| formula | space group | theory | result |
|---|---|---|---|
| InP | P63/mmc | GGA-PBE | cell volume V (Z = 2) 86.46 Å³ |
| Cs2SnBr3I3 | Fmm2 | PET-OMat-S (machine-learned potential) | cell volume V 1610 Å³; number of atoms in the cell 36; volume per atom 44.73 Å³ |